First-principles data

rigid-ion Morse (force field) run on O4 Sc2 Zn1 (R3m, #160) finished: unit cell volume (hexagonal axes) = 260.3 Å³, number of atoms in the cell = 21
r²SCAN run on NiZrN2 (Cmcm) finished: cell volume V = 187.8 Å³, number of atoms in the cell = 16, volume per atom = 11.74 Å³
SevenNet-0 (machine-learned potential) run on As1 In3 P1 Sb1 (Cm, #8) finished: unit cell volume (24 atoms) = 737.5 Å³, volume per atom = 30.73 Å³
rVV10 run on Hf2 Se3 Te3 (Pm, #6) finished: cell volume V = 218.7 Å³, number of formula units Z = 1
PBE+D3 run on cinnabar mercury telluride finished: cell volume = 183.1 Å³, number of atoms in the cell = 6, volume per atom = 30.52 Å³
HSE06+D3(BJ) run on W2MoS6 (Cm) finished: unit cell volume (Z = 2) = 300.2 Å³
r²SCAN run on Sc2Co2Si (Immm) finished: cell volume (Z = 2) = 149.9 Å³
MACE-MPA-0 (machine-learned potential) run on Ba1 Bi1 H1 Mg1 (P3m1, #156) finished: volume of the conventional unit cell (Z = 1) = 109.6 Å³, volume per atom = 27.41 Å³
PET-OMat-S (machine-learned potential) run on CoCuSi2 (Pmn21) (remark: doubtful: it relaxed to a cell whose proportions differ from the given one's by over 8%) finished: volume of the conventional unit cell (8 atoms) = 100.0 Å³, volume per atom = 12.50 Å³
PET-OMat-S (machine-learned potential) run on As2 Te1 Zr2 (Immm, #71) finished: volume of the unit cell (10 atoms) = 262.7 Å³
r²SCAN run on Al2 N3 O1 Ta1 (Immm, #71) finished: cell volume V = 168.2 Å³, number of atoms in the cell = 14
r²SCAN run on Al1 Ti2 (I4/mmm, #139) finished: cell volume = 99.42 Å³, number of atoms in the cell = 6
r²SCAN run on C4 Ta3 W1 (C2/m, #12) finished: cell volume V (16 atoms) = 174.6 Å³
r²SCAN run on Al1 Be1 La3 S7 (P6_3, #173) finished: unit cell volume = 539.3 Å³, number of formula units Z = 2
GFN1-xTB (tight binding) run on Al6 Ga2 N1 P7 (Cm, #8) finished: unit cell volume (32 atoms) = 654.9 Å³
r²SCAN run on Ge1 Nd1 O8 Ta1 Th1 (C2, #5) finished: volume of the conventional unit cell (Z = 2) = 313.9 Å³
rVV10 run on thallium oxychloride (TlOCl) (Pmmn, #59) finished: volume of the unit cell (6 atoms) = 129.6 Å³
PET-OMat-S (machine-learned potential) run on CeTeCl (P4/nmm) finished: unit cell volume (6 atoms) = 169.2 Å³
GFN1-xTB (tight binding) run on In3Ga4N6As (Cm) finished: unit cell volume = 440.4 Å³, number of atoms in the cell = 28, volume per atom = 15.73 Å³
r2SCAN+U+rVV10 run on roubaultite (Cu2U3O8(CO3)2(OH)2·4H2O) finished: unit cell volume (Z = 1) = 409.6 Å³
GGA-PBEsol run on Ge1 Mg2 N4 Sn1 (Pc, #7) finished: unit cell volume (16 atoms) = 205.6 Å³
PET-MAD-S 1.6 (machine-learned potential) run on Au2 Pd1 Sb1 Sn2 (P-4m2, #115) finished: volume of the unit cell (6 atoms) = 139.0 Å³
vdW-DF-cx run on Cd1 O4 Y2 (Cmcm, #63) finished: unit cell volume = 387.2 Å³, number of formula units Z = 4, volume per atom = 13.83 Å³
r²SCAN run on silver aluminum selenide (AgAlSe2) (Ibam, #72) finished: unit cell volume = 394.8 Å³, number of formula units Z = 4, volume per atom = 24.68 Å³